Computed values

r2SCAN with hybrid band edges gives LaTaO4 on a 4H-SiC substrate (remark: a learned potential made the glass; this method failed a lab check: barrier for electrons) an electron barrier of 0.462 eV.
RPBE predicts that BaMgIr (P4/nmm, no. 129) (compare: mixture) has a volume in RPBE of 26.95 Å³ per atom and a formation energy in RPBE of -0.204 eV per atom.
r2SCAN+rVV10 gives CsCrPuS3 (Cmcm) a sizes of spin moments (with spin-orbit coupling, Cr) of 3.32 μB, a sizes of spin moments (with spin-orbit coupling, Pu) of 4.46 μB and a net spin moment (with spin-orbit coupling) of 8.85 μB per formula unit.
r²SCAN gives Ti6CO3N2 (C2/m, no. 12) a shear modulus of 142 GPa, a Young's modulus of 357 GPa, a Poisson ratio of 0.26, a density of 5.31 g/cm³, a hydrostatic bulk modulus of 248 GPa and a universal anisotropy index of 0.11.